Calculated properties

- Mn<sub>2</sub>NbZr (P4/mmm, No. 123): DFT-r2SCAN real part of the relative permittivity at 633 nm 1.2, ε″(633 nm) 19
- In<sub>8</sub>Ag<sub>4</sub>La (I4/mmm, No. 139): DFT-r2SCAN real part of the relative permittivity at 633 nm -19, ε″(633 nm) 27
- CrMg<sub>2</sub>H<sub>6</sub> (Fm-3m, No. 225): DFT-r2SCAN real part of the relative permittivity at 633 nm 2.0, ε″(633 nm) 0.15
- Bi<sub>2</sub>MgY (P4/nmm, No. 129): r²SCAN+rVV10 real part of the relative permittivity at 633 nm 7.8, ε″(633 nm) 21
- InPt<sub>3</sub>Sr<sub>2</sub>Ge<sub>4</sub> (P-4m2, No. 115): DFT-r2SCAN real part of the relative permittivity at 633 nm -2.0, ε″(633 nm) 12
- Pd<sub>4</sub>Mg<sub>8</sub>La (I4/mmm, No. 139): DFT-r2SCAN real part of the relative permittivity at 633 nm -12, ε″(633 nm) 11
- RhLaGeO (P4/nmm, No. 129): DFT-r2SCAN real part of the relative permittivity at 633 nm 7.4, ε″(633 nm) 16
- Rh<sub>5</sub>Cr<sub>2</sub>Mo (I4/mmm, No. 139): DFT-r2SCAN real part of the relative permittivity at 633 nm -18, ε″(633 nm) 35
- CuNiCo (P4/nmm, No. 129): DFT-r2SCAN real part of the relative permittivity at 633 nm -12, ε″(633 nm) 21
- Ti2Ni12P7 (P-6): DFT-r2SCAN real part of the relative permittivity at 633 nm 1.7, ε″(633 nm) 17
- Ti<sub>2</sub>ZrB<sub>6</sub> (P6/mmm, No. 191): DFT-r2SCAN real part of the relative permittivity at 633 nm 0.45, ε″(633 nm) 23
- Ga<sub>6</sub>AgCa (P4/mmm, No. 123): DFT-r2SCAN real part of the relative permittivity at 633 nm -6.5, ε″(633 nm) 23
- SrNbO3 (Cmcm): DFT-r2SCAN real part of the relative permittivity at 633 nm 2.4, ε″(633 nm) 0.66
- PtRhSrGe<sub>2</sub> (P4/nmm, No. 129): DFT-r2SCAN real part of the relative permittivity at 633 nm -10, ε″(633 nm) 19
- Sn<sub>3</sub>Nb<sub>12</sub>Te (Pmmm, No. 47): DFT-r2SCAN real part of the relative permittivity at 633 nm 2.9, ε″(633 nm) 28
- Pd<sub>6</sub>HfMg<sub>5</sub> (Immm, No. 71): DFT-r2SCAN real part of the relative permittivity at 633 nm -9.3, ε″(633 nm) 12